First-principles data

We ran SevenNet-0 (machine-learned potential) on cubic V6GeAl in Pm-3, No. 200 and found that its volume of the unit cell (Z = 1) is 109.9 Å³. We ran DFT (LDA) on Pb2ZrTiO6 in P4/mmm and found that its volume of the unit cell (10 atoms) is 129.0 Å³. When hexagonal TlBiSeTe in P-6m2, No. 187 is calculated with PET-OMat-S (machine-learned potential), the conventional cell volume (8 atoms) is 269.0 Å³. When hexagonal InZr4AgC2 in P-6m2, No. 187 is calculated with DFT (PBEsol), the unit-cell volume is 138.8 Å³ and the number of formula units Z is 1. When orthorhombic WLaC2 in Pnma, No. 62 is calculated with DFT (r2SCAN), the conventional cell volume is 239.7 Å³ and the number of formula units Z is 4. When monoclinic SiP in C2/m, No. 12 is calculated with PET-MAD-S 1.6+D3(BJ) (machine-learned potential), the cell volume V is 482.4 Å³ and the number of atoms in the cell is 24. We ran DFT (PBEsol) on LiCaAgAl in F-43m and found that its cell volume V (Z = 4) is 308.5 Å³. We ran BEEF-vdW on orthorhombic AlGa2P2Sb in Imm2, No. 44 and found that its volume of the conventional unit cell (Z = 2) is 285.9 Å³ and its volume per atom is 23.82 Å³. We ran DFT (PBEsol) on Mg2AlGa3O8 in R-3m and found that its unit cell volume (hexagonal axes) is 428.7 Å³ and its number of formula units Z is 3. We ran r²SCAN+rVV10 on C13H11N3O5 in P21 and found that its volume of the conventional unit cell is 600.3 Å³ and its number of atoms in the cell is 64. When K2CdO2 in Pbcn is calculated with DFT (r2SCAN), the volume of the conventional unit cell (Z = 4) is 381.4 Å³. We ran DFT (r2SCAN) on hexagonal InMg5 in P-62m, No. 189 and found that its unit cell volume (6 atoms) is 134.8 Å³ and its volume per atom is 22.47 Å³. When tetragonal CuV7 in I4/mmm, No. 139 is calculated with DFT (r2SCAN), the unit cell volume (16 atoms) is 208.7 Å³ and the volume per atom is 13.04 Å³. When monoclinic CuV7K4As8 in C2, No. 5 is calculated with DFT (r2SCAN), the cell volume is 920.8 Å³, the number of formula units Z is 2 and the volume per atom is 23.02 Å³. We ran DFT (LDA) on orthorhombic Zn2CdMgO4 in Amm2, No. 38 and found that its unit cell volume (16 atoms) is 210.2 Å³. We ran DFT (PBE) on orthorhombic NbTa2Si6 in C222, No. 21 and found that its unit-cell volume (18 atoms) is 264.9 Å³. We ran SCAN on wurtzite GaN in P63mc and found that its volume of the unit cell (Z = 2) is 45.59 Å³ and its volume per atom is 11.40 Å³. We ran PBE+D3(BJ) on tetragonal BiPrSe2Cl2 in P4mm, No. 99 and found that its cell volume (Z = 1) is 145.6 Å³. We ran DFT (PBEsol) on tetragonal V5Se4 in I4/m, No. 87 and found that its unit cell volume (18 atoms) is 275.9 Å³. When rhombohedral Al2Ga3NP4 in R3m, No. 160 is calculated with DFT (PBEsol), the unit cell volume (hexagonal axes, 30 atoms) is 551.3 Å³ and the volume per atom is 18.38 Å³. When cubic Ni7O8 in Fm-3m, No. 225 is calculated with PBE+U, the conventional cell volume is 600.0 Å³ and the number of atoms in the cell is 60. We ran DFT (PBE) on rhombohedral Ga2InBiO6 in R3, No. 146 and found that its conventional cell volume (hexagonal axes, 30 atoms) is 372.8 Å³ and its volume per atom is 12.43 Å³. We ran BLYP on Zn2SnSiP4 in I-4 and found that its volume of the unit cell is 364.9 Å³ and its number of formula units Z is 2. When orthorhombic NaTaO3 in Pnma is calculated with DFT (r2SCAN), the cell volume V is 234.2 Å³ and the number of atoms in the cell is 20.